Computed values

elemental rhodium (space group Fm-3m) by RPBE → unit cell volume 57.20 Å³, number of atoms in the cell 4
MnFePd2 (space group I-4m2) by r2SCAN+rVV10 → unit cell volume (Z = 2) 113.0 Å³, volume per atom 14.12 Å³
Li2SiSeO6 (space group R3) by HSE06 → unit cell volume (hexagonal axes) 271.3 Å³, number of formula units Z 3, volume per atom 9.045 Å³
Na2LiAu3C6 (space group R32) by BEEF-vdW → unit cell volume (hexagonal axes) 733.7 Å³, number of formula units Z 3
HoCoGa5 (space group P4/mmm) by r2SCAN → unit cell volume 117.1 Å³, number of atoms in the cell 7
YPb2NbO6 (space group P4/mmm) by r2SCAN → unit cell volume (Z = 1) 147.2 Å³
Ca8Sn3GeP8 (space group P1) by PET-OMat-S (machine-learned potential) → unit cell volume 519.9 Å³, number of formula units Z 1
AlB3N3As (space group R3m) by AM05 → unit cell volume (hexagonal axes, 24 atoms) 212.1 Å³
Hf2TeSe7 (space group Pm) by r2SCAN → unit cell volume 257.6 Å³, number of formula units Z 1
TaNb2C3 (space group P-3m1) by PBE → unit cell volume 67.30 Å³, number of atoms in the cell 6, volume per atom 11.22 Å³
YbNi2P2 (space group Fmmm) by r2SCAN → unit cell volume 274.3 Å³, number of formula units Z 4, volume per atom 13.72 Å³
TlSbTeSe (space group Pm) by r2SCAN+rVV10 → unit cell volume 125.7 Å³, number of atoms in the cell 4, volume per atom 31.42 Å³
SnSi7C4Ge4 (space group P3m1) by SevenNet-0 (machine-learned potential) → unit cell volume 244.7 Å³, number of formula units Z 1
In2B3N5 (space group Fmm2) by rev-vdW-DF2 → unit cell volume 461.4 Å³, number of atoms in the cell 40
BaPbSe2 (space group R-3m) by PET-MAD-S 1.6 (machine-learned potential) → unit cell volume (hexagonal axes) 394.3 Å³, number of formula units Z 3
AuInGeSe4 (space group I-4) by HSE06 → unit cell volume 369.4 Å³, number of atoms in the cell 14
Mg2Cd2Hg4Te3Se5 (space group I4mm) by PET-OMat-S (machine-learned potential) → unit cell volume 820.1 Å³, number of atoms in the cell 32
ordered PbS0.5Se0.5 (space group Pmm2) by PBEsol → unit cell volume (4 atoms) 108.2 Å³
ScInS3 (space group P21/m) by optB88-vdW → unit cell volume (10 atoms) 244.8 Å³, volume per atom 24.48 Å³
InAl4P4As (space group R3m) by GFN1-xTB (tight binding) → unit cell volume (hexagonal axes) 671.8 Å³, number of formula units Z 3, volume per atom 22.39 Å³
WHCl6 (space group P-1) by r2SCAN+U+rVV10 → unit cell volume 182.3 Å³, number of atoms in the cell 8
InPO4 (space group Pmn21) by r2SCAN → unit cell volume 440.3 Å³, number of atoms in the cell 36
Al2PBi (space group Pmc2_1) by PET-OMAD-S (machine-learned potential) → unit cell volume (Z = 2) 203.4 Å³
LaLiGe (space group P6_3mc) by PBEsol → unit cell volume 136.1 Å³, number of atoms in the cell 6
ordered Zr0.5Ti0.5GeO4 (space group Immm) by LDA → unit cell volume 246.3 Å³, number of atoms in the cell 24
ordered Mg0.5Zn0.5RbF3 (space group Fm-3m) by vdW-DF3-opt1 → unit cell volume 541.6 Å³, number of atoms in the cell 40, volume per atom 13.54 Å³
ScCu3 (space group Fm-3m) by LDA → unit cell volume 210.9 Å³, number of formula units Z 4, volume per atom 13.18 Å³
Ge2Te3 (space group P1) by r2SCAN+rVV10 → unit cell volume 704.4 Å³, number of atoms in the cell 20
Li8Zr7N12 (space group C2/m) by r2SCAN → unit cell volume (54 atoms) 584.8 Å³
YBiNb2O8 (space group C2) by r2SCAN → unit cell volume (24 atoms) 306.2 Å³
WAlN2 (space group P3m1) by r2SCAN → unit cell volume 44.25 Å³, number of formula units Z 1
AgGaCl5 (space group C2) by r2SCAN+rVV10 → unit cell volume 334.7 Å³, number of atoms in the cell 14